Simulation summary

| Crystal | Space group | Theory | Result |
|---|---|---|---|
| Rb₃Np₂PuTe₆ | P3̄1m, No. 162 | r2SCAN+rVV10 | mean Bader basin volume (Rb) 30.8 Å³; mean Bader basin volume (Np) 24.1 Å³; mean Bader basin volume (Pu) 23.7 Å³; mean Bader basin volume (Te) 50.8 Å³ |
| Mg₂Pd₃Al₅ | Cmc2₁, No. 36 | DFT (r2SCAN) | mean Bader basin volume (Mg) 5.9 Å³; mean Bader basin volume (Pd) 32.1 Å³; mean Bader basin volume (Al) 11.2 Å³ |
| Sc2Ni3IrSn4 | P-4m2 | DFT (r2SCAN) | mean Bader basin volume (Sc) 13.2 Å³; mean Bader basin volume (Ni) 16.7 Å³; mean Bader basin volume (Ir) 24.0 Å³; mean Bader basin volume (Sn) 21.7 Å³ |
| Zn₃Ga₄Al | R3̄m, No. 166 | DFT (r2SCAN) | mean Bader basin volume (Zn) 16.0 Å³; mean Bader basin volume (Ga) 19.3 Å³; mean Bader basin volume (Al) 14.0 Å³ |
| Sc₂FeRh₉ | P4/mmm, No. 123 | DFT (r2SCAN) | mean Bader basin volume (Sc) 9.2 Å³; mean Bader basin volume (Fe) 9.9 Å³; mean Bader basin volume (Rh) 16.0 Å³ |
| Fe7(P6TeO24)(PO4)6 | P1 | r2SCAN+U | mean Bader basin volume (Fe) 7.2 Å³; mean Bader basin volume (P) 2.8 Å³; mean Bader basin volume (Te) 8.1 Å³; mean Bader basin volume (O) 15.7 Å³ |
| PdAg₄Sn | C2/m, No. 12 | DFT (r2SCAN) | mean Bader basin volume (Pd) 18.1 Å³; mean Bader basin volume (Ag) 17.2 Å³; mean Bader basin volume (Sn) 19.2 Å³ |
| ZnTaNbO₆ | P2₁2₁2, No. 18 | DFT (r2SCAN) | mean Bader basin volume (Zn) 8.7 Å³; mean Bader basin volume (Ta) 9.3 Å³; mean Bader basin volume (Nb) 9.3 Å³; mean Bader basin volume (O) 12.5 Å³ |